Calculated properties

r2SCAN+rVV10 gives Sc₃Sn [P6₃/mmc] a cell volume V (Z = 2) of 180.6 Å³ and a volume per atom of 22.57 Å³. DFT (r2SCAN) gives Sc₂Au₃Al [P-3m1] a cell volume V of 218.5 Å³ and a number of formula units Z of 2. OFR2 predicts that GeSi₂C₂Sn [I-4m2] has a cell volume V of 185.1 Å³ and a number of formula units Z of 2. DFT-PBEsol predicts that CdHgSeTe [P3m1] has a cell volume V of 126.2 Å³, a number of formula units Z of 1 and a volume per atom of 31.55 Å³. DFT (r2SCAN) predicts that LiSrAs [P-6m2] has a cell volume V (Z = 1) of 72.46 Å³. PET-OMAD-S (machine-learned potential) predicts that Ag2InGaTe4 [Fmm2] has a cell volume V of 1010 Å³ and a number of formula units Z of 4. MACE-MPA-0 (machine-learned potential) predicts that BaMgAg2V2O8 [P-3] has a cell volume V of 200.0 Å³ and a number of atoms in the cell of 14. DFT (r2SCAN) predicts that BaBePH [P3m1] has a cell volume V (Z = 1) of 69.63 Å³. HSE06+D3 predicts that RbAl₂SbTe₂ [P-4m2] has a cell volume V of 187.1 Å³, a number of formula units Z of 1 and a volume per atom of 31.19 Å³. DFT (r2SCAN) gives K2ZnPbO4 [P2/m] a cell volume V (8 atoms) of 113.9 Å³. r2SCAN+rVV10 predicts that BiSb₃Se₆ [P2₁/m] has a cell volume V of 568.2 Å³ and a number of formula units Z of 2. PET-OMat-S (machine-learned potential) gives B3 aluminum phosphide a cell volume V (8 atoms) of 167.1 Å³ and a volume per atom of 20.89 Å³. PET-MAD-S 1.6 (machine-learned potential) gives Sn₂SSe [R-3m] a cell volume V (hexagonal axes) of 312.4 Å³ and a number of formula units Z of 3. DFT (r2SCAN) predicts that Ba₂AuN [R-3m] has a cell volume V (hexagonal axes) of 338.9 Å³ and a number of atoms in the cell of 12. PET-OMat-S+D3(BJ) (machine-learned potential) gives CsTlClI [P4mm] a cell volume V of 181.4 Å³ and a number of atoms in the cell of 4. DFT-PBE predicts that orthorhombic NiGe [Pnma] has a cell volume V of 110.2 Å³ and a number of formula units Z of 4.